According to AM05, hexagonal ScMnGe [P6̄2m, no. 189] has a D(E) averaged from about 0.2 eV below to about 0.2 eV above EF of 0.532 states/eV per atom, a spin polarisation of the electronic states near the Fermi level of -21.38 % and a max. atomic spin moment ms of 2.206 μB.

According to r2SCAN, tetragonal K₂AmP₄O₁₂ [I4̄, no. 82] has a nearest-neighbour P–O distance of 1.48 Å, a nearest-neighbour Am–O distance of 2.52 Å and a nearest-neighbour K–O distance of 2.78 Å.